Calculated properties

Ca1 Se4 Sr1 (space group P4/nbm); DFT (r2SCAN); unit-cell volume: 314.7 Å³; number of formula units Z: 2
Ag3IrF8 (space group C2); DFT (r2SCAN); unit cell volume (48 atoms): 709.9 Å³
hafnium oxysulfide (HfOS) (space group P4/nmm); DFT (r2SCAN); unit-cell volume: 80.94 Å³; number of formula units Z: 2; volume per atom: 13.49 Å³
cobalt triantimonide skutterudite; revPBE; unit-cell volume: 770.2 Å³; number of formula units Z: 8
K2 P2 Pd1 (space group Cmcm); r²SCAN+rVV10; cell volume V: 529.2 Å³; number of formula units Z: 4; volume per atom: 26.46 Å³
Cd3HgZn2Te6 (space group P3m1); DFT (LDA); volume of the unit cell: 367.7 Å³; number of formula units Z: 1
Hf1 Pr3 Sb5 (space group P6<sub>3</sub>/mcm); DFT (r2SCAN); unit cell volume (18 atoms): 504.9 Å³
Ca3 P4 Zn2 (space group C2/m); DFT (r2SCAN); volume of the conventional unit cell (18 atoms): 365.5 Å³
Al6(C3H8N6)F20·2H2O (space group P1); r²SCAN+rVV10; unit cell volume: 442.5 Å³; number of atoms in the cell: 49
Al1 B3 Ga2 N6 (space group P3m1); rev-vdW-DF2; volume of the conventional unit cell: 119.8 Å³; number of atoms in the cell: 12; volume per atom: 9.985 Å³
Au3 Hf5 (space group P4/mmm); PET-OMat-S (machine-learned potential); cell volume: 162.3 Å³; number of formula units Z: 1; volume per atom: 20.28 Å³
Sc4CAs2 (space group I4/mmm); HSEsol; cell volume (14 atoms): 253.7 Å³
Ag2 F2 Pb2 Se1 Te1 (space group P4mm); AM05; unit cell volume: 166.8 Å³; number of atoms in the cell: 8; volume per atom: 20.85 Å³
CsNa3La2Ru2O12 (space group P-4m2); DFT (PBEsol); unit-cell volume: 300.0 Å³; number of atoms in the cell: 20; volume per atom: 15.00 Å³
S2 Sn1 Te2 V1 (space group P3m1); rVV10; unit cell volume (6 atoms): 152.0 Å³
Bi1 Ge2 Sb3 Se8 (space group R3m); DFT (LDA); cell volume (hexagonal axes): 1047 Å³; number of formula units Z: 3
Cs1 Mg1 Na1 Pb1 (space group Ama2); DFT (r2SCAN); unit cell volume: 669.0 Å³; number of formula units Z: 4
LiScTe2 (space group P-3m1); DFT (r2SCAN); unit cell volume (Z = 4): 412.0 Å³
Pd1 Ru1 Zr2 (space group P4/mmm); DFT (r2SCAN); cell volume: 71.80 Å³; number of atoms in the cell: 4
Ag1 Sb4 Te7 (space group P-3m1); HSE06+D3; unit cell volume (12 atoms): 345.4 Å³; volume per atom: 28.78 Å³
Ag1 Ga1 Mg1 Se3 (space group Cm); hybrid DFT (HSE06); conventional cell volume (Z = 2): 307.6 Å³; volume per atom: 25.63 Å³
Ga1 Pt3 Sn1 Zn3 (space group Amm2); DFT (PBE); unit-cell volume: 259.6 Å³; number of atoms in the cell: 16; volume per atom: 16.23 Å³
Ca2 Hf1 P3 Sb1 Zr1 (space group Pm); DFT (r2SCAN); volume of the unit cell: 182.3 Å³; number of formula units Z: 1; volume per atom: 22.79 Å³
Ba6 Ni1 Pd1 (space group P-31c); DFT (r2SCAN); volume of the unit cell: 790.2 Å³; number of formula units Z: 2
WTaTiC3 (space group P-6); HISS; volume of the unit cell (6 atoms): 64.13 Å³
Cs2KLuCl6 (space group Fm-3m); r²SCAN+rVV10; unit cell volume: 1320 Å³; number of atoms in the cell: 40
Cd1 I6 Pb2 (space group P3m1); rev-vdW-DF2; unit-cell volume: 360.1 Å³; number of atoms in the cell: 9
Bi12 O20 Sn1 (space group I23); MACE-MPA-0 (machine-learned potential); cell volume V: 1124 Å³; number of atoms in the cell: 66
Li2SrPbBi2 (space group P-3m1); DFT (r2SCAN); cell volume (6 atoms): 168.6 Å³
Bi1 Nb1 O5 (space group P2<sub>1</sub>/c); r²SCAN+rVV10; cell volume V (Z = 4): 364.0 Å³
Cd1 Ga1 Gd1 (space group P-62m); DFT (r2SCAN); cell volume V (9 atoms): 202.2 Å³
Ni8 Zr1 (space group I4/mmm); DFT (r2SCAN); cell volume: 208.1 Å³; number of atoms in the cell: 18